| formula | symmetry | system | method | remark | result |
|---|---|---|---|---|---|
| Ti5CrSn2O | Cm | - | SOGGA | - | near-Fermi-level density of states (DOS, window half-width ≈ 0.2 eV) 0.865 states/eV per atom |
| tetragonal NbAs(001)/tetragonal Si$_{3}$Ge(110) [diamond structure (100)] interface | - | - | r²SCAN+rVV10 | - | minimum interfacial distance 2.47 Å |
| tetragonal Ag$_{2}$RbSbSe$_{4}$ | #121 | - | r²SCAN+rVV10 | - | in-plane (ab) electron effective mass 0.18 m_0; conduction-band effective mass along c 0.26 m_0 |
| monoclinic EuI$_{4}$La | #15 | at 300 kelvin | r²SCAN+rVV10 | - | frequency at 50% cumulative lattice thermal conductivity for 100 nm grains 31 cm-1; frequency at 90% cumulative lattice thermal conductivity for 100 nm grains 87 cm-1 |
| FrIrO3 | P63/mmc | - | r2SCAN | - | reflectance trough wavelength 390 nm; R$_{min}$ at the reflectivity dip 5 % |
| Li2PtP | R3m | - | r2SCAN | - | unscreened plasma energy of the conduction electrons 5.90 eV; unscreened plasma energy (minimum over polarisation directions) 1.37 eV; lowest plasmon frequency 17.89 eV; onset of interband transitions 0.80 eV; plasmonic quality factor −ε$_{1}$/ε$_{2}$ at 633 nm 0.79; percentage of solar radiation absorbed by an opaque slab 47 % |
| orthorhombic BiInO$_{3}$(110) covered by orthorhombic As$_{2}$O$_{5}$(100) | - | - | r²SCAN+rVV10 with HSE06 band edges | - | valence band offset (film relative to the substrate) -0.42 eV |
| monoclinic C$_{5}$Ga$_{2}$Mg$_{2}$N$_{10}$ | #12 | - | r²SCANh, of the electrons alone, at long wavelengths | - | double refraction 0.594; index of refraction 1.918 |
| Ba2YbRuO6 | Fm-3m | - | r2SCAN | - | net magnetization 0.0 μB/atom |
| RbNa2ScI6 | R3 | - | r²SCAN+rVV10 | - | V$_{zz}$(Rb) 1.04 ×10²¹ V/m²; electric field gradient asymmetry η at the rubidium nucleus 0.00; Rb quadrupolar coupling constant C$_{Q}$ (absolute value) 3.36 MHz; highest ν$_{NQR}$(Rb) 1.68 MHz; V$_{zz}$(Sc) -0.21 ×10²¹ V/m²; electric field gradient asymmetry η at the scandium nucleus 0.00 |
| triclinic B$_{2}$MoO$_{9}$Pr$_{2}$ | #2 | $\mathrm{V_{O}}$ center, atomic position 2i: 0.36, 0.06, 0.38 | r²SCAN with HSE06 band edges | further charges may be stable | no-phonon line energy for electron trapping by the defect in charge state +2 2.76 eV; relaxation energy for electron capture in charge state +2 1.35 eV; average phonon energy for electron capture in charge state +2 55 meV; classical energy barrier to non-radiative electron capture by the defect in charge state +2 0.37 eV; E$_{em}$ (radiative e⁻ capture, initial charge +2) 1.42 eV; emission linewidth at 300 K for electron capture by the +2 charge state 0.72 eV |
| monoclinic Co$_{2}$GaPr | #10 | - | r2SCAN | - | Drude plasma frequency 3.05 eV; root-mean-square Fermi velocity 3.85 ×10⁵ m/s; ρ·λ 22.0 ×10⁻¹⁶ Ω m²; lowest plasma frequency ω$_{p}$ 2.64 eV; highest plasma frequency ω$_{p}$ in any direction 3.56 eV; ρλ product along the best axis 16.4 ×10⁻¹⁶ Ω m² |
| rhombohedral CrNaSSe | #160 | - | r2SCAN | - | ab-plane hole mass 2.6 m_0; c-axis hole effective mass 8.7 m_0 |
| Ca2Au7Sn2 | C2/m | - | r2SCAN | - | ε″ (interband, 0.5 eV) 93; ε″ (interband, 0.75 eV) 58; ε″ (interband, 1 eV) 35; ε″ (interband, 1.25 eV) 26; ε″ (interband, 1.5 eV) 21; ε″ (interband, 2 eV) 15 |
| cubic CdS$_{4}$Tm$_{2}$ | #227 | at 600 kelvin | r2SCAN | - | frequency at 50% cumulative lattice thermal conductivity for 100 nm grains 41 cm-1; frequency at 90% cumulative lattice thermal conductivity for 100 nm grains 109 cm-1 |
| BaRhSbO6 | P312 | at 600 K | r2SCAN | - | phonon thermal conductivity along the a axis 2.9 W m⁻¹ K⁻¹; lattice contribution to the b-axis thermal conductivity 2.9 W m⁻¹ K⁻¹; c-axis phonon thermal conductivity k$_{ph}$ 1.4 W m⁻¹ K⁻¹ |
| Cr2Mn3H5 | P-3m1 | (10-13) surface | r2SCAN | - | surface energy σ 1.0 J/m^2 |
| Sc4ZrNi5 | P4/mmm | - | r2SCAN | - | reflectance trough wavelength 480 nm; R$_{min}$ at the reflectivity dip 36 % |
| monoclinic Ca$_{5}$GeSe$_{6}$ | #12 | - | r²SCAN+rVV10 | - | rms vibrational amplitude of calcium along a single axis at T = 298 K 0.098 Å; rms vibrational amplitude of germanium along a single axis at T = 298 K 0.144 Å; rms vibrational amplitude of selenium along a single axis at T = 298 K 0.095 Å |
| D019 InSc$_{3}$ | - | - | r2SCAN | - | Drude plasma frequency 2.33 eV; root-mean-square Fermi velocity 2.51 ×10⁵ m/s; ρ·λ 24.9 ×10⁻¹⁶ Ω m²; lowest plasma frequency ω$_{p}$ 2.30 eV; highest plasma frequency ω$_{p}$ in any direction 2.37 eV; ρλ product along the best axis 24.7 ×10⁻¹⁶ Ω m² |
| monoclinic Ge$_{2}$O$_{7}$SrZr | #5 | at 600 kelvin | r2SCAN | - | cubic-to-harmonic force ratio in percent at classical thermal displacements 21; 4ph percentage of the scattering rate of heat-carrying modes 27; tunnelling contribution as a percentage of thermal conductivity 39 |
| monoclinic CaGaLiP$_{2}$ | #12 | - | r²SCAN shifted to the HSE06 gap | - | computed optical absorption onset relative to E$_{g}$ 0.22 eV; threshold energy for direct absorption of 10 per micrometer 2.93 eV; direct absorption coefficient at 589 nm 2.7 per μm; ideal solar cell efficiency for a 0.5 μm thick absorber with direct absorption only 21.8 % |
| tetragonal B$_{2}$N$_{3}$Ni$_{2}$Y$_{3}$ | #139 | - | r2SCAN | - | Drude plasma frequency 3.53 eV; root-mean-square Fermi velocity 4.67 ×10⁵ m/s; ρ·λ 19.2 ×10⁻¹⁶ Ω m²; lowest plasma frequency ω$_{p}$ 2.42 eV; highest plasma frequency ω$_{p}$ in any direction 3.96 eV; ρλ product along the best axis 15.1 ×10⁻¹⁶ Ω m² |
| H as an interstitial at the interface of Pd(001) on GaN(0001) | - | 0.71×10¹⁴ per cm² | r2SCAN | the reference site may not be converged; an idealized interface; this method failed its lab check on Si and Ge | impurity segregation energy (interface minus bulk GaN) -2.17 eV; segregation energy from bulk Pd -0.13 eV |